Calculated properties

Task: estimate the DFT (r2SCAN) result for Pb₂CaBa₃O₈ (space group Pm).
Answer: formation energy -2.18 eV/atom

Q: What does DFT (PBEsol) give for tristrontium tungstate (space group Fm3̄m)?
A: The formation energy is -2.66 eV/atom.